{"formula": "Cs2AsTe3", "sg": "P21/c, no. 14", "xc": "r²SCAN+rVV10", "Te 5s PDOS per atom integrated over occupied states": 1.9, "band center ε_5s − E_VBM of occupied Te states [eV]": -10.45, "Te 5p PDOS per atom integrated over occupied states": 4.5, "band center ε_5p − E_VBM of occupied Te states [eV]": -1.86}